Calculated properties

Mn3MoHf2 [R-3m] by PBEsol+DMFT -> γ_el 49.440 mJ/(mol K²)
Sc4Fe4Si3Ge [Pm] by PBEsol+DMFT -> γ_el 51.34 mJ/(mol K²)
SnZrO4 [I-4m2] by DFT (r2SCAN) -> Cv (T = 50 K) 14.4 J/(mol K), Cv (T = 100 K) 44.4 J/(mol K), Cv (T = 200 K) 88.8 J/(mol K), Cv (T = 298 K) 112.8 J/(mol K), Cv (T = 600 K) 138.0 J/(mol K), Cv (T = 1000 K) 145.2 J/(mol K)
potassium tetrabromoindate (KInBr4) [Pnna] by r2SCAN+rVV10 -> Cv (T = 50 K) 87.0 J/(mol K), Cv (T = 100 K) 121.8 J/(mol K), Cv (T = 200 K) 141.0 J/(mol K), Cv (T = 298 K) 145.2 J/(mol K), Cv (T = 600 K) 148.8 J/(mol K), Cv (T = 1000 K) 149.4 J/(mol K)
AlVTi2 [Fm-3m] by DFT (r2SCAN) -> E_above_hull 25 meV/atom, cohesion energy 4.67 eV/atom, Fermi-level density of states 0.54 per eV per atom, unrenormalized Sommerfeld coefficient γ_0 5.04 mJ/(mol K²), mass density 4.51 g/cm^3
Y6AsP3Se2 [C2/m] by DFT (r2SCAN) -> E_above_hull 0.0 meV/atom, cohesion energy 5.56 eV/atom, Fermi-level density of states 0.28 per eV per atom, unrenormalized Sommerfeld coefficient γ_0 7.8 mJ/(mol K²), mass density 5.05 g/cm^3
AuPd6La [P4/mmm] by DFT (r2SCAN) -> E_above_hull 51 meV/atom, cohesion energy 4.43 eV/atom, Fermi-level density of states 0.59 per eV per atom, unrenormalized Sommerfeld coefficient γ_0 11.12 mJ/(mol K²), mass density 11.89 g/cm^3, E_form (SOC) -0.432 eV/atom
Al4Ag5 [C2/m] by DFT (r2SCAN) -> E_above_hull 31 meV/atom, cohesion energy 3.21 eV/atom, Fermi-level density of states 0.26 per eV per atom, unrenormalized Sommerfeld coefficient γ_0 5.49 mJ/(mol K²), mass density 7.27 g/cm^3
Ni10SrP6 [Pnma] by DFT (r2SCAN) -> E_above_hull 3 meV/atom, cohesion energy 4.71 eV/atom, Fermi-level density of states 0.49 per eV per atom, unrenormalized Sommerfeld coefficient γ_0 19.5 mJ/(mol K²), mass density 6.47 g/cm^3
Rh4ZnIn3 [P4/mmm] by DFT (r2SCAN) -> E_above_hull 0.0 meV/atom, cohesion energy 4.32 eV/atom, Fermi-level density of states 0.21 per eV per atom, unrenormalized Sommerfeld coefficient γ_0 4.00 mJ/(mol K²), mass density 10.9 g/cm^3
amorphous silicon-carbon-nitrogen-oxygen (64 at.% Si, 17 at.% C, 11 at.% N and 8 at.% O, mass density 2.235 g cm⁻³) by r2SCAN+rVV10 (remark: a learned potential made the glass) -> S_vib at room temperature 1.82 k_B per atom, phonon zero-point energy 83.2 meV/atom
InScY3 [Cmcm] by DFT (r2SCAN) -> E_above_hull 75 meV/atom, cohesion energy 3.98 eV/atom, Fermi-level density of states 0.78 per eV per atom, unrenormalized Sommerfeld coefficient γ_0 9.20 mJ/(mol K²), mass density 4.96 g/cm^3
elemental iron (Fe) [Fm-3m] by PBEsol+DMFT -> γ_el 7.327 mJ/(mol K²) [experimental value: Fe (α, Im-3m): Sommerfeld coefficient 4.98 mJ/(mol K²) (low-temperature specific heat)]
InMgY2N [P4/mmm] by DFT (r2SCAN) -> E_above_hull 84 meV/atom, cohesion energy 4.44 eV/atom, Fermi-level density of states 0.06 per eV per atom, unrenormalized Sommerfeld coefficient γ_0 0.75 mJ/(mol K²), mass density 5.38 g/cm^3
CsCl-type TmAu [Pm-3m] by r2SCAN, harmonic -> r2SCAN ratio of the top to the bottom of the first phonon gap (1 if gapless) 1, r2SCAN ZPE 13.5 meV/atom, lattice vibrational entropy (r2SCAN, T = 298 K) 107.2 J/(mol K)
SrRh2GeAs [Fmm2] by PBEsol+DMFT -> γ_el 7.680 mJ/(mol K²)
ZnAuPdSc [F-43m] by DFT (r2SCAN) -> E_above_hull 43 meV/atom, cohesion energy 3.97 eV/atom, Fermi-level density of states 0.44 per eV per atom, unrenormalized Sommerfeld coefficient γ_0 4.16 mJ/(mol K²), mass density 10.38 g/cm^3, E_form (SOC) -0.723 eV/atom
Nb2ScB4 [Immm] by PBEsol+DMFT -> γ_el 4.102 mJ/(mol K²)
CuFe3Sb12 [R-3] by DFT (r2SCAN) -> E_above_hull 47 meV/atom, cohesion energy 2.98 eV/atom, Fermi-level density of states 0.016 per eV per atom, unrenormalized Sommerfeld coefficient γ_0 0.6 mJ/(mol K²), mass density 7.30 g/cm^3, E_form (SOC) 0.050 eV/atom
AgRh3Y4 [P4/mmm] by DFT (r2SCAN) -> E_above_hull 0.0 meV/atom, cohesion energy 5.20 eV/atom, Fermi-level density of states 0.53 per eV per atom, unrenormalized Sommerfeld coefficient γ_0 10.08 mJ/(mol K²), mass density 7.66 g/cm^3
NbWC2 [Amm2], cell parameters taken from WMoC2 by PBEsol+DMFT -> γ_el 6.628 mJ/(mol K²)
Ir4Cr, film, in (110) orientation,, slab thickness ca. 8 Å, Miller indices {210} in the underlying cubic lattice, Au substitution at the outermost Ir positions by PBEsol+DMFT -> γ_el 31.165 mJ/(mol K²)
Sn4Pd2Ni [R-3m] by DFT (r2SCAN) -> E_above_hull 34 meV/atom, cohesion energy 4.01 eV/atom, Fermi-level density of states 0.34 per eV per atom, unrenormalized Sommerfeld coefficient γ_0 5.53 mJ/(mol K²), mass density 8.76 g/cm^3, E_form (SOC) -0.309 eV/atom
scandium orthoaluminate (ScAlO3) [P21/m] by DFT (r2SCAN) -> Cv (T = 50 K) 4.5 J/(mol K), Cv (T = 100 K) 23.5 J/(mol K), Cv (T = 200 K) 62.5 J/(mol K), Cv (T = 298 K) 86.0 J/(mol K), Cv (T = 600 K) 112.5 J/(mol K), Cv (T = 1000 K) 120.0 J/(mol K)